First-principles data

| Crystal | Space group | Method | Result |
|---|---|---|---|
| TiIr2PdSi4 | Pm, no. 6 | GGA-PBEsol | cell volume V 113.4 Å³; number of atoms in the cell 8 |
| Sr4Ti3IrO12 | P4/m, no. 83 | HSE | volume of the unit cell (20 atoms) 237.4 Å³ |
| ZrVSe4 | P2/m, no. 10 | r²SCAN | cell volume V 144.7 Å³; number of formula units Z 1 |
| AgAt (silver astatide) | F-43m, no. 216 | PET-MAD-S 1.6 (machine-learned potential) | conventional cell volume (8 atoms) 304.5 Å³ |
| Li2MgSnSe4 | Pc | SevenNet-0 (machine-learned potential) | unit cell volume (16 atoms) 423.5 Å³ |
| Pd2PtCu5 | Cmmm, no. 65 | EAM (force field) | unit-cell volume (16 atoms) 204.1 Å³; volume per atom 12.76 Å³ |
| Co7Ir | Fm-3m, no. 225 | GGA-PBE | volume of the conventional unit cell (Z = 4) 367.7 Å³ |
| PuTa4O12 | I4/mmm, no. 139 | r²SCAN | volume of the unit cell (34 atoms) 464.1 Å³ |
| Zr3Se4Te2 | P-3m1 | r²SCAN+D3(BJ) | unit cell volume 245.8 Å³; number of formula units Z 1; volume per atom 27.31 Å³ |
| Li3NbO4 (trilithium niobate) | C2/m, no. 12 | HISS | unit-cell volume 147.2 Å³; number of atoms in the cell 16; volume per atom 9.199 Å³ |
| Hf6RhGa2 | P-62m, no. 189 | r²SCAN | volume of the unit cell (9 atoms) 176.7 Å³; volume per atom 19.63 Å³ |
| Bi2RuFeO6 | R3, no. 146 | PET-OMat-S (machine-learned potential) | cell volume (hexagonal axes, 30 atoms) 397.0 Å³; volume per atom 13.23 Å³ |
| MgGa2H2F6 | P-3m1 | r²SCAN+rVV10 | cell volume (Z = 1) 154.3 Å³; volume per atom 14.03 Å³ |
| NiO2F2 | P-1, no. 2 | vdW-DF | unit cell volume 120.8 Å³; number of formula units Z 2; volume per atom 12.08 Å³ |
| tetragonal tungstic oxide | P4/nmm, no. 129 | r²SCAN | cell volume 111.5 Å³; number of atoms in the cell 8 |
| Cs4MgCr3Br12 | Im-3, no. 204 | r²SCAN | conventional cell volume 1238 Å³; number of formula units Z 2; volume per atom 30.95 Å³ |